{"formula": "Ca₂HfSnO₆", "sg": "R3", "xc": "r2SCAN meta-GGA", "shear modulus [GPa]": 63, "elastic modulus (E) [GPa]": 163}
{"formula": "Co2Ni3Pt3", "sg": "Immm", "xc": "r2SCAN meta-GGA", "shear modulus [GPa]": 90.7, "elastic modulus (E) [GPa]": 240, "transverse contraction ratio": 0.33, "density [g cm⁻³]": 14.5, "bulk modulus of elasticity [GPa]": 231, "elastic anisotropy index Aᵁ": 1.1}
{"formula": "Y₃Mg₃Rh₂Ir", "sg": "P-62m", "xc": "r2SCAN meta-GGA", "shear modulus [GPa]": 36.6, "elastic modulus (E) [GPa]": 96.7, "transverse contraction ratio": 0.32, "density [g cm⁻³]": 6.62, "bulk modulus of elasticity [GPa]": 89.6, "elastic anisotropy index Aᵁ": 0.30}
{"formula": "Ag₂In", "sg": "Cmcm", "xc": "r2SCAN meta-GGA", "shear modulus [GPa]": 27.1, "elastic modulus (E) [GPa]": 73.5, "transverse contraction ratio": 0.35, "density [g cm⁻³]": 9.67, "bulk modulus of elasticity [GPa]": 84.2, "elastic anisotropy index Aᵁ": 0.12}